Within HSE, the rubidium scandium chloride Rb3ScCl6 [Fm-3m, No. 225] is found to have a calculated energy gap of 5.76 eV.

Ti2W [I4/mmm] (+1.5% biaxial strain in the (001) plane) was studied in HISS, where its min. optical phonon freq. at Γ (imag. as negative) equals 99.09 cm⁻¹.

Within r²SCAN, the Ag-Au-Zn compound AgAu4Zn15 [P4/mmm, No. 123] is found to have a free-carrier plasma energy without interband screening of 8.35 eV, a smallest principal Drude plasma energy ħω_p of 8.13 eV, a lowest bulk plasmon energy of 11.50 eV, a localised surface plasmon Q factor (−ε_1/ε_2) for 633 nm light of 1.8, a solar absorptance α_s (opaque) of 16 % and a VLT (10 nm film) of 20 %.

Within B3LYP, triclinic CuWO4 [P-1] (on the r2SCAN structure) is found to have a calculated smallest direct gap of 3.59 eV.